Compound, Symmetry, Case, Functional, Sommerfeld coefficient γ [mJ/(mol K²)]
Ti₅In₂Bi, I4/mmm, "(100) surface, 4.2 Å film", PBEsol+DMFT, 28.840
Mn2CoFe3, Cmmm, -, PBEsol+DMFT, 40.302
CoNi5, C2/m, -, PBEsol+DMFT, 140.10
V₂Ru, P3̄m1, "(101̄0) surface, 10.7 Å film", PBEsol+DMFT, 10.290